We ran DFT (PBEsol) on Mg2PbSe2Te [Cmc21] and found that its unit cell volume (Z = 4) is 747.3 Å³ and its volume per atom is 31.14 Å³. When Cl₄FeLi [I-4] is calculated with DFT-LDA, the unit cell volume is 264.8 Å³ and the number of formula units Z is 2. We ran r2SCAN+rVV10 on Rh₂Te₆V [C2/m] and found that its unit cell volume (18 atoms) is 463.3 Å³. When Ga₂Pt₂ScSr [P-3m1] is calculated with rev-vdW-DF2, the cell volume is 123.1 Å³, the number of formula units Z is 1 and the volume per atom is 20.52 Å³. When HfInS₅Sc [C2/c] is calculated with r2SCAN+rVV10, the volume of the conventional unit cell (64 atoms) is 1460 Å³. When MgNiSi [Pnma] is calculated with r2SCAN+rVV10, the cell volume is 167.6 Å³ and the number of atoms in the cell is 12. When Ni2InBi [P4mm] is calculated with r2SCAN meta-GGA, the cell volume V (Z = 1) is 70.93 Å³. When AsCaLi [Pnma] is calculated with r2SCAN meta-GGA, the cell volume V is 245.6 Å³ and the number of formula units Z is 4. When AgZn₆Zr₂ [P6/mmm] is calculated with r2SCAN meta-GGA, the conventional cell volume (Z = 1) is 148.7 Å³. When Fe₁₄IrV [Cmmm] is calculated with r2SCAN meta-GGA, the unit cell volume is 385.3 Å³, the number of formula units Z is 2 and the volume per atom is 12.04 Å³. We ran r2SCAN meta-GGA on TiFe2P2 [P-3m1] and found that its unit-cell volume (Z = 1) is 67.50 Å³ and its volume per atom is 13.50 Å³. When AlHS [P-6m2] is calculated with DFT (PBEsol), the unit cell volume (Z = 1) is 32.81 Å³. When N₄Sc₄Ti [I4/m] is calculated with PET-OMat-S (machine-learned potential), the unit cell volume (18 atoms) is 224.4 Å³. When Al₄As₅Ga₄N₂P [Cm] is calculated with DFT (PBE), the volume of the unit cell is 621.2 Å³, the number of atoms in the cell is 32 and the volume per atom is 19.41 Å³. When B₂CoMnNi₂ [Fmm2] is calculated with PET-OMat-S (machine-learned potential), the volume of the unit cell (24 atoms) is 212.1 Å³. When CaCr₂O₆ [C2/m] is calculated with r2SCAN meta-GGA, the unit cell volume (18 atoms) is 255.6 Å³. When KNaCa2W2Re2O16 [P2] is calculated with r2SCAN meta-GGA, the cell volume (24 atoms) is 334.3 Å³ and the volume per atom is 13.93 Å³. We ran r2SCAN meta-GGA on RuRh2Al3 [P4/mmm] and found that its volume of the conventional unit cell is 79.20 Å³, its number of atoms in the cell is 6 and its volume per atom is 13.20 Å³. We ran r2SCAN+D3(BJ) on Zr3TiSe8 [P-3m1] and found that its unit-cell volume is 295.2 Å³ and its number of formula units Z is 1. We ran DFT (PBEsol) on NaPPt₃ [P4/nmm] and found that its volume of the unit cell (10 atoms) is 167.3 Å³. When Cu₃Fe₂ [I4/mmm] is calculated with r2SCAN meta-GGA, the cell volume V (10 atoms) is 117.3 Å³. When Au₃Cr [Pm-3m] is calculated with DFT (PBEsol), the volume of the conventional unit cell (4 atoms) is 66.01 Å³ and the volume per atom is 16.50 Å³. We ran PET-OMat-S (machine-learned potential) on As₂BrISr₄ [R-3m] and found that its unit-cell volume (hexagonal axes, 24 atoms) is 849.1 Å³ and its volume per atom is 35.38 Å³. When CuH [P6₃mc] is calculated with PET-OMAD-S (machine-learned potential), the unit-cell volume (4 atoms) is 30.78 Å³.